DFT results

When Heusler Cu2HfAl is calculated with r²SCAN, the mean Bader charge on copper atoms is -1.24 e, the mean Bader charge on hafnium atoms is 1.48 e and the mean Bader charge on aluminum atoms is 1.00 e.

When 1T-HfSe2 [P-3m1, trigonal] (at 300 kelvin) is calculated with r2SCAN+rVV10, the lattice thermal conductivity κL in the a direction is 12 W/(m·K), the lattice thermal conductivity κl in the b direction is 12 W/(m·K) and the κph ∥ c is 2.2 W/(m·K).

We ran r²SCAN on Mg2Pt5ZnB2 [P4/mbm, tetragonal] and found that its platinum 5d occupation number per atom is 9.0, its Pt 5d-band center vs. EF (occupied states) is -4.42 eV, its zinc 3d occupation number per atom is 9.9, its Zn 3d-band center vs. EF (occupied states) is -7.81 eV, its boron 2p occupation number per atom is 2.7 and its B 2p-band center vs. EF (occupied states) is -5.70 eV.

We ran r²SCAN on Mg2CuZn3 [R-3m, rhombohedral] and found that its ⟨V_Bader⟩(Mg) is 6.4 Å³, its ⟨V_Bader⟩(Cu) is 19.7 Å³ and its ⟨V_Bader⟩(Zn) is 19.9 Å³.

We ran SevenNet-l3i5 (machine-learned potential) on BeAuVO4 [I-4, tetragonal] and found that its softest optical mode frequency at q = 0 (negative if unstable) is -42.30 1/cm.

When KAgMoCl6 [P-31c, trigonal] is calculated with r2SCAN+U+rVV10, the enthalpy of formation is -1.2 eV/atom.

We ran PET-OMat-S (machine-learned potential) on AlSb [F-43m] (+1.6% biaxial strain in the (110) plane) and found that its strain energy is 5.030 meV atom⁻¹ and its average in-plane stress (σxx + σyy)/2 (tensile > 0) is 1.607 GPa.

We ran r²SCAN on Ni3PdSi4 [P2_1/m, monoclinic] and found that its rms atomic displacement of nickel per Cartesian direction at 298 K is 0.071 angstrom, its rms atomic displacement of palladium per Cartesian direction at 298 K is 0.068 angstrom and its rms atomic displacement of silicon per Cartesian direction at 298 K is 0.073 angstrom.

When the (01-11) surface of Yb2O2(CN2) [P-3m1] (ending in O over N, from the bulk band edges) is calculated with HSE06, the surface ionisation energy is 6.6 eV.

We ran r²SCAN on Y2NiZn [Amm2, orthorhombic] and found that its 450 nm reflectance is 55 %, its 550 nm reflectance is 56 %, its 633 nm reflectance is 56 % and its 650 nm reflectance is 57 %.

When a substitutional N impurity at the O site (N_O) in Mg2Ge3O8 [C2/m, monoclinic] (4i site at (0.1, 0, 0.37)) is calculated with r2SCAN with HSE06 band edges (remark: further charges may be stable), the unpaired electron number in the q = 0 state is 1 and the unpaired electron number in the q = -1 state is 0.00.

We ran PBEsol on YAuInGa4 [P4/mmm, tetragonal] and found that its C33 is 131.9 GPa, its C44 is 22.64 GPa, its ν_VRH is 0.345, its longitudinal sound velocity vl (polycrystalline) is 3.761 km/s, its transverse wave speed cT in a polycrystalline solid is 1.830 km/s and its Debye temperature (elastic) is 226.4 K.

When the (104) facet of Ba2Pd3PtTl2In2 [P-4m2, tetragonal] is calculated with r²SCAN, the specific surface energy is 0.8 J/m^2.

When the (010) facet of La5NS4 [R-3m, rhombohedral] (7.9 Å thick film) is calculated with HSE06 (remark: doubtful: it includes the strain energy of another functional's geometry), the specific surface energy is 1.0 J/m^2.

When Ba3B2S6 [C2/c, monoclinic] is calculated with r2SCAN+rVV10 and r2SCAN, the wavenumber ν̃ of the most intense IR line is 846 1/cm, the band strength A of the most intense IR absorption is 978 km/mol, the total intensity of the IR-active modes is 4179 km/mol and the maximum polar LO phonon wavenumber is 873 1/cm.

We ran the study of adsorption in HSE06 (starting from r2SCAN+rVV10's structures) on the (100) facet of Ba12Mg2ZrAs8Te4 [P2, monoclinic] and found that its energy of sulfur adsorption with the Heyd–Scuseria–Ernzerhof (HSE06) functional is -1.19 eV.

We ran r²SCAN on ErZnGa [P6_3mc, hexagonal] (remark: metallic, and in good metals electrons carry most of the heat) and found that its Wiedemann–Franz electronic thermal conductivity at 300 K is 43 W/(m·K), its Pugh's ratio B/G is 1.25, its compressional wave velocity is 4.49 km/s, its transverse acoustic velocity is 2.79 km/s, its mean sound velocity vm is 3.08 km/s, its Debye temperature θD is 342 K and its minimum lattice thermal conductivity is 0.78 W/(m·K).

When CaScGa [Pnma, orthorhombic] is calculated with r²SCAN, the ΔE_hull is 32 meV atom⁻¹, the atomisation energy per atom is 3.45 eV/atom and the crystal density is 3.44 g/cm^3.

We ran r2SCAN + SOC on electrons in BiGeTe3 [C2/m] (remark: The undoped crystal's own electrons and holes change the coefficient by 10 μV/K or more up to 10²⁰ per cm³ at 300 K, up to 10²⁰ at 600 K and up to 10²⁰ at 900 K, and the second set's often at heavier doping and lower temperature too. Those values hang on the overlap, and on giving electrons and holes the same relaxation time. r2SCAN can close a real gap. HSE06 gives these bands no gap) and found that its 300 K Seebeck coefficient when doped to 1e+21 carriers per cubic centimeter is -18 μV K⁻¹.

When Rb10Cu2Cd3Sn3Sb2 [Cmcm] is calculated with r²SCAN, the rigidity modulus is 6 GPa and the tensile modulus is 15 GPa.

When NbV2O6 [P1] is calculated with r2SCAN+U and HSE06 (remark: signs depend on the cell's orientation), the piezoelectric stress coefficient e11 is -2.67 C m⁻², the piezoelectric stress coefficient e12 is -0.70 C m⁻², the piezoelectric stress coefficient e13 is -0.54 C m⁻², the piezoelectric stress coefficient e14 is -0.32 C m⁻², the piezoelectric stress coefficient e15 is -0.39 C m⁻² and the piezoelectric stress coefficient e16 is -0.16 C m⁻².

When NiAu6Zn [P4/mmm, tetragonal] is calculated with r²SCAN, the average imaginary part of the interband relative permittivity (800–2500 nm) is 30.

We ran HSE06 on Sr3ZnNiO6 [R-3c, rhombohedral] and found that its calculated band gap is 3.1 eV.

When CsTl2Sc3F12 [R-3m, rhombohedral] is calculated with r2SCAN shifted to the HSE06 gap + SOC, the direct absorption onset at α = 1 μm⁻¹ is 6.35 eV, the calculated offset of the absorption onset above the band gap is 0.22 eV, the direct absorption onset at α = 10 μm⁻¹ is 6.44 eV, the α_dir(589 nm) is 0.00 per μm and the ideal solar conversion efficiency of a 0.5 micron thick PV cell without phonon-assisted absorption is 0.0 %.

When Mg2GaPN4 [Pmn2_1, orthorhombic] is calculated with r2SCAN+D3(BJ), the calculated minimum vertical band gap is 3.215 eV.

When NaBaEuSi3O9 [P2_12_12_1, orthorhombic] is calculated with r²SCAN, the barium 5p occupation number per atom is 5.9, the occupied Ba 5p band centre relative to the VBM is -10.30 eV, the europium 5d occupation number per atom is 1.1, the occupied Eu 5d band centre relative to the VBM is -3.05 eV, the europium 4f occupation number per atom is 6.2 and the occupied Eu 4f band centre relative to the VBM is -0.79 eV.

We ran r²SCAN on zinc-blende CuCl and found that its ion-clamped dielectric constant is 4.50, its ionic dielectric constant is 2.45, its real part of the refractive index is 2.12, its birefringence magnitude is 0.000, its sub-bandgap reflectance is 0.129 and its electronic polarizability is 4.94 Å³ per formula unit. When it is measured, the electronic permittivity is 3.7 and the refractive index is 1.93 (at 589 nm, 298 K).

We ran r²SCAN on Cs2Rb5Au3O2 [I4/mmm, tetragonal] and found that its ΔE_hull is 12 meV atom⁻¹, its atomisation energy per atom is 2.46 eV/atom, its crystal density is 4.98 g/cm^3 and its spin-orbit-corrected formation energy per atom is -0.675 eV/atom.

When Zr2FeGa8 [P4/mmm, tetragonal] is calculated with r²SCAN, the magnetic moment per atom is 0.0 μB per atom.

When Ti8Fe6IrPt [I4/mmm, tetragonal] is calculated with HISS, the D(E) averaged from about 0.4 eV below to about 0.4 eV above EF is 0.304 states/eV per atom.

When C6H16Cl6HfN2S2 [P2_1/c, monoclinic] is calculated with r2SCAN+rVV10, the zz component of the N electric-field-gradient tensor in its principal axis system is -3.74 ×10²¹ V/m², the EFG asymmetry (N) is 0.07, the N quadrupolar coupling constant CQ (absolute value) is 1.85 MHz, the highest-frequency N NQR line is 1.42 MHz, the zz component of the Hf electric-field-gradient tensor in its principal axis system is -2.51 ×10²¹ V/m² and the EFG asymmetry (Hf) is 0.75.

We ran r²SCAN on RhCu [Pm-3m] and found that its crystal density is 10.80 g/cm^3, its mean distance to the closest neighbouring atom is 2.552 angstrom, its cell parameter a is 2.947 angstrom and its ⟨dNN⟩ (Rh site, 8-fold coordination) is 2.552 angstrom.